DFT results

formula  symmetry  method  unit cell volume (Z = 4) [Å³]
disilicon dinitride oxide (Si2ON2)  Cmc2_1  vdW-DF2  246.6